First-principles data

With LDA, we obtain for WMo5 (P-3m1) an electronic density of states near the Fermi level (within about 0.2 eV) of 0.612 states/eV per atom.
Calculations on tetragonal FeRu₅Si₄ (P4/mmm) with PBEsol (remark: not the ground state; doubtful) yield an electronic density of states near the Fermi level (within about 0.2 eV) of 0.397 states/eV per atom.